β-AgMgSb (P4/nmm, No. 129) | r²SCAN | minimum Mg–Sb interatomic distance 2.88 Å | minimum Ag–Sb interatomic distance 2.92 Å
RuLa3Si3 (C2/m, No. 12) | r²SCAN | minimum Ru–Si interatomic distance 2.37 Å | Si–Si nearest-neighbor distance 2.47 Å | minimum La–Si interatomic distance 2.98 Å